{"compound": "AgInSn", "space_group": "Amm2", "method": "PET-OMat-S (machine-learned potential)", "remark": "doubtful: it relaxed to a cell whose proportions differ from the given one's by over 8%", "unit cell volume [Å³]": 143.5, "number of atoms in the cell": 6}
{"compound": "Ca4ZnO5", "space_group": "I4", "method": "r2SCAN", "volume of the unit cell [Å³]": 260.4, "number of atoms in the cell": 20}
{"compound": "P4O6S", "space_group": "P21/c", "method": "r2SCAN+rVV10", "volume of the unit cell [Å³]": 699.2, "number of atoms in the cell": 44}
{"compound": "Sr3CaHf2Sn2O12", "space_group": "P-4", "method": "PBEsol", "cell volume [Å³]": 263.4, "number of formula units Z": 1, "volume per atom [Å³]": 13.17}
{"compound": "TaS3", "space_group": "P21/m", "method": "vdW-DF3-opt2", "unit cell volume (8 atoms) [Å³]": 143.4}
{"compound": "Sr6Bi3O", "space_group": "Cmc21", "method": "r2SCAN+rVV10", "unit cell volume (Z = 4) [Å³]": 1564}
{"compound": "Ti3Pt", "space_group": "P63/mmc", "method": "HSE06", "unit cell volume (8 atoms) [Å³]": 129.1}
{"compound": "RbNa(BH4)2", "space_group": "P3m1", "method": "r2SCAN", "cell volume V [Å³]": 145.0, "number of formula units Z": 1}